DFT results

At the r²SCAN+U level, orthorhombic CsSr$_{2}$UO$_{5}$ [No. 71] shows a magnitude of C$_{Q}$(Sr) of 46.7 MHz and a highest pure quadrupole resonance frequency of strontium of 7.79 MHz.

According to r²SCAN + spin-orbit coupling, free carriers (electrons) in TiO$_{2}$-B has a thermoelectric power (TEP) at room temperature with doping of 1e+18 per cubic centimetre of -632 μV/K, a thermoelectric power (TEP) at room temperature with doping of 1e+19 per cubic centimetre of -434 μV/K, a thermoelectric power (TEP) at room temperature with doping of 1e+20 per cubic centimetre of -242 μV/K and a thermoelectric power (TEP) at room temperature with doping of 1e+21 per cubic centimetre of -88 μV/K.

According to DFT-r2SCAN, triclinic Co$_{2}$PtCu$_{4}$ [No. 1] (remark: doubtful: it includes the strain energy of another functional's geometry) has an alloy formation enthalpy from the R3 parent compounds Pt$_{3}$Cu$_{4}$ and Co$_{3}$Cu$_{4}$ of -20.99 meV atom⁻¹.

At the r²SCAN+rVV10 level, a ruthenium aluminide (110)/Al-terminated Ti$_{2}$AlN(0001) (211 MAX type) stack (remark: this method failed its lab check) shows an ideal work of separation (W$_{sep}$) of 4.02 J/m^2, a metal–substrate work of adhesion W$_{a}$ (not exceeding 2σ_metal) of 4.02 J/m^2 and a Young's contact angle of 61 °.

According to DFT-HSE06, the (11-20) surface of CoPt2Ni [R-3m] (12.0 Å film) (remark: doubtful: it includes the strain energy of another functional's geometry) has a surface energy per unit area of 2.00 J/m^2.

At the DFT-r2SCAN level, orthorhombic La$_{3}$Mg$_{2}$Au$_{2}$Si$_{4}$ [No. 71] shows a reflectivity at 450 nm of 49 %, a reflectivity at 550 nm of 51 %, a reflectivity at 633 nm of 50 % and a reflectivity at 650 nm of 50 %.

According to r²SCAN+rVV10, amorphous 40WO$_{3}$-36PbO-24TeO$_{2}$ (mol%) (remark: a learned potential made the glass; this method failed its lab check; its conductivities tend to be low) has an Allen-Feldman thermal conductivity at 100 K of 0.250 W/mK, an Allen-Feldman thermal conductivity at 150 K of 0.307 W/mK, an Allen-Feldman thermal conductivity at 200 K of 0.347 W/mK, an Allen-Feldman thermal conductivity at 250 K of 0.376 W/mK, an Allen-Feldman thermal conductivity at 400 K of 0.427 W/mK and an Allen-Feldman thermal conductivity at 500 K of 0.445 W/mK.

According to DFT-r2SCAN, Hf6Al6N [Fd-3m] has an rms atomic displacement of hafnium per Cartesian direction at 0 K of 0.029 Å, an rms atomic displacement of aluminum per Cartesian direction at 0 K of 0.049 Å and an rms atomic displacement of nitrogen per Cartesian direction at 0 K of 0.054 Å.

At the DFT-HSE06 level, SiN2 [Pa-3] shows an optical permittivity ε$_{opt}$ of 5.13, an optical index n of 2.26, a double refraction of 0.000, a below-gap reflectance of 0.150 and an electronic polarisability of 3.03 Å³ per formula unit.

At the r²SCAN + spin-orbit coupling level, hexagonal Na$_{6}$WP$_{4}$ [No. 186] (remark: The undoped crystal's own electrons and holes change the coefficient by 10 μV/K or more up to 10¹⁸ per cm³ at 900 K, and the second set's often at heavier doping and lower temperature too. Those values hang on the gap, and on giving electrons and holes the same relaxation time. r2SCAN usually makes a gap too narrow. HSE06 gives these bands a gap of 1.80 eV) shows an undoped conductivity σ along lattice vector a divided by scattering time τ at 900 K of 0.0012 ×10¹⁸ per Ω m s and a conductivity-to-relaxation-time ratio (undoped, c direction, 900 K) of 0.0032 ×10¹⁸ per Ω m s.

According to DFT-PBEsol, Cl$_{S}$ (site 2 of 5) in monoclinic ordered Mg$_{0.2}$Cd$_{0.8}$S [No. 8] (1 in every 15 substituted) (remark: doubtful: the moment doesn't fit the electron count, so bands are partly filled on this k-mesh) has a M$_{tot}$ per cell of 0.501 μB and a maximum local spin moment of 0.017 μB.

At the RPA@r²SCAN level, rhombohedral ZnSiN$_{2}$ [No. 166] shows an E$_{f}$ of -0.48 eV per atom.